Q: What does PBEsol, harmonic give for ThAu₂Al₂ (space group I4/mmm) (element: Au)?
A: The ω_upper/ω_lower for the first phonon band gap (PBEsol, 1 if none) is 1.21, the ZPE (PBEsol) is 29.6 meV per atom, the S_vib (298 K, PBEsol) is 191.0 J/(mol K), the phonon band centre of the Au sublattice (DFT-PBEsol) is 93 cm-1, the mean force constant of Au (PBEsol) is 135 N/m and the single-axis r.m.s. vibration amplitude of gold at 0 K calculated with the PBEsol functional is 0.0341 angstrom.